DFT results

Ti3Si [Pm-3n, cubic], neutral O interstitial defect, 32-atom supercell / r2SCAN meta-GGA / maximum change in position of a host atom 0.141 Å